First-principles data

Compound & Space group & Theory & States at the Fermi level [per eV per atom] \\
\hline
intermetallic Ba₃Au₄In₄ & I4̄3m & r2SCAN meta-GGA & 0.94 \\